Compound  Symmetry  Theory  Result
C8H12Br4  P2_1/c  r2SCAN+rVV10  50 K vibrational entropy 67 J/(mol K); 100 K vibrational entropy 139 J/(mol K); 200 K vibrational entropy 242 J/(mol K); 298 K vibrational entropy 324 J/(mol K); 600 K vibrational entropy 533 J/(mol K); 1000 K vibrational entropy 746 J/(mol K)
Ac2WMoN6  P4mm  DFT (r2SCAN)  distance to the convex hull 22 meV atom⁻¹; cohesion energy 6.06 eV/atom; density of states at the Fermi level 0.11 per eV per atom; γ_bare 2.5 mJ/(mol K²); density 9.91 g/cm3; ΔEf with SOC -1.112 eV/atom
CuZnTe2  R3m  r2SCAN+rVV10  distance to the convex hull 44 meV atom⁻¹; cohesion energy 2.96 eV/atom; density of states at the Fermi level 0.45 per eV per atom; γ_bare 4.20 mJ/(mol K²); density 6.09 g/cm3; ΔEf with SOC -0.255 eV/atom
Sc2Fe3Al  P6_3/mmc  PBEsol+DMFT  Sommerfeld parameter γ 69.66 mJ/(mol K²)